Calculated properties

Formula & Space group & Theory & Result \\
\hline
C$_{4}$H$_{14}$F$_{5}$InN$_{2}$ & Ibam, orthorhombic & r2SCAN+rVV10 & mean Bader basin volume (N) 12.1 Å³; mean Bader basin volume (H) 4.8 Å³; mean Bader basin volume (In) 11.1 Å³; mean Bader basin volume (C) 8.2 Å³; mean Bader basin volume (F) 16.2 Å³ \\
Sr$_{2}$LaPt & Amm2, orthorhombic & r2SCAN & mean Bader basin volume (Sr) 37.4 Å³; mean Bader basin volume (La) 41.7 Å³; mean Bader basin volume (Pt) 41.7 Å³ \\
C$_{24}$H$_{18}$BrCo$_{2}$KO$_{8}$ & P$\bar{1}$, triclinic & r2SCAN+rVV10 & mean Bader basin volume (K) 21.4 Å³; mean Bader basin volume (Co) 9.9 Å³; mean Bader basin volume (H) 5.4 Å³; mean Bader basin volume (C) 9.3 Å³; mean Bader basin volume (O) 17.0 Å³; mean Bader basin volume (Br) 44.7 Å³ \\
HfCo$_{2}$Ga$_{5}$ & I4/mmm, tetragonal & r2SCAN & mean Bader basin volume (Hf) 14.7 Å³; mean Bader basin volume (Co) 12.2 Å³; mean Bader basin volume (Ga) 14.9 Å³ \\
La2PdZn4Ga3 & P-4m2 & r2SCAN & mean Bader basin volume (La) 22.8 Å³; mean Bader basin volume (Pd) 21.4 Å³; mean Bader basin volume (Zn) 16.9 Å³; mean Bader basin volume (Ga) 20.0 Å³ \\
RbCeZnSe$_{3}$ & Cmcm, orthorhombic & r2SCAN+rVV10 & mean Bader basin volume (Rb) 28.6 Å³; mean Bader basin volume (Ce) 20.8 Å³; mean Bader basin volume (Zn) 14.8 Å³; mean Bader basin volume (Se) 38.3 Å³ \\
Li2ZnGeS4 & Pc & r2SCAN & mean Bader basin volume (Li) 3.7 Å³; mean Bader basin volume (Zn) 13.3 Å³; mean Bader basin volume (Ge) 12.8 Å³; mean Bader basin volume (S) 31.7 Å³ \\
YScGaAl & F$\bar{4}$3m, cubic & r2SCAN & mean Bader basin volume (Y) 16.8 Å³; mean Bader basin volume (Sc) 13.2 Å³; mean Bader basin volume (Ga) 26.8 Å³; mean Bader basin volume (Al) 27.4 Å³ \\
Sr$_{2}$CrO$_{5}$ & C2/m, monoclinic & r2SCAN & mean Bader basin volume (Sr) 18.4 Å³; mean Bader basin volume (Cr) 7.1 Å³; mean Bader basin volume (O) 17.0 Å³ \\
manganese fluorosilicate & R$\bar{3}$, rhombohedral & r2SCAN+U & mean Bader basin volume (Mn) 10.0 Å³; mean Bader basin volume (Si) 2.3 Å³; mean Bader basin volume (F) 13.8 Å³ \\
ScRh$_{2}$Ge & I4/mmm, tetragonal & r2SCAN & mean Bader basin volume (Sc) 9.3 Å³; mean Bader basin volume (Rh) 17.7 Å³; mean Bader basin volume (Ge) 14.8 Å³ \\
YTe$_{2}$ & C2/m, monoclinic & r2SCAN+rVV10 & mean Bader basin volume (Y) 16.2 Å³; mean Bader basin volume (Te) 36.7 Å³ \\
skutterudite nickel triphosphide & - & r2SCAN & mean Bader basin volume (Ni) 10.8 Å³; mean Bader basin volume (P) 16.1 Å³ \\
BaInF6 & P2/c & r2SCAN & mean Bader basin volume (Ba) 23.5 Å³; mean Bader basin volume (In) 11.7 Å³; mean Bader basin volume (F) 14.6 Å³ \\
SrRhPdGe$_{2}$ & P4/nmm, tetragonal & r2SCAN & mean Bader basin volume (Sr) 17.7 Å³; mean Bader basin volume (Rh) 20.2 Å³; mean Bader basin volume (Pd) 21.9 Å³; mean Bader basin volume (Ge) 18.2 Å³ \\
La$_{2}$Pt$_{4}$CuAl$_{3}$ & P$\bar{4}$m2, tetragonal & r2SCAN & mean Bader basin volume (La) 20.9 Å³; mean Bader basin volume (Pt) 28.5 Å³; mean Bader basin volume (Cu) 14.0 Å³; mean Bader basin volume (Al) 7.3 Å³ \\
Ti2Ni2RhPtAl2 & P-4m2 & r2SCAN & mean Bader basin volume (Ti) 9.2 Å³; mean Bader basin volume (Ni) 15.0 Å³; mean Bader basin volume (Rh) 22.7 Å³; mean Bader basin volume (Pt) 25.0 Å³; mean Bader basin volume (Al) 6.7 Å³ \\
DyS2 & P4/nmm & r2SCAN & mean Bader basin volume (Dy) 14.7 Å³; mean Bader basin volume (S) 22.1 Å³ \\
LaZn$_{6}$Ga$_{2}$ & P4/mmm, tetragonal & r2SCAN & mean Bader basin volume (La) 22.7 Å³; mean Bader basin volume (Zn) 15.5 Å³; mean Bader basin volume (Ga) 19.1 Å³ \\
Na$_{2}$PuZr$_{2}$Se$_{6}$ & C2/m, monoclinic & r2SCAN+rVV10 & mean Bader basin volume (Na) 9.4 Å³; mean Bader basin volume (Pu) 21.1 Å³; mean Bader basin volume (Zr) 14.0 Å³; mean Bader basin volume (Se) 35.4 Å³ \\
ZnVO$_{3}$F & P2$_{1}$/m, monoclinic & r2SCAN & mean Bader basin volume (Zn) 8.9 Å³; mean Bader basin volume (V) 6.5 Å³; mean Bader basin volume (O) 12.5 Å³; mean Bader basin volume (F) 12.2 Å³ \\
Sc3RhSi3 & Pnma & r2SCAN & mean Bader basin volume (Sc) 11.4 Å³; mean Bader basin volume (Rh) 22.6 Å³; mean Bader basin volume (Si) 20.9 Å³ \\
RuIrGa$_{2}$ & P4/mmm, tetragonal & r2SCAN & mean Bader basin volume (Ru) 16.0 Å³; mean Bader basin volume (Ir) 18.1 Å³; mean Bader basin volume (Ga) 10.2 Å³ \\
Ca2Ag3Sn2 & C2/m & r2SCAN & mean Bader basin volume (Ca) 15.2 Å³; mean Bader basin volume (Ag) 24.6 Å³; mean Bader basin volume (Sn) 31.9 Å³ \\